DFT results

compound, symmetry, method, result
TiNaRbO3, C2/c, DFT (PBEsol), cell volume V 355.4 Å³; number of atoms in the cell 24
Ba3Zn3Bi, P63/m, r2SCAN meta-GGA, cell volume V 488.6 Å³; number of formula units Z 2; volume per atom 34.90 Å³
Hf2Ta3N5, Amm2, MACE-MPA-0 (machine-learned potential), cell volume V (20 atoms) 224.2 Å³
Ca4As6O19, I23, HSEsol, cell volume V 637.4 Å³; number of atoms in the cell 58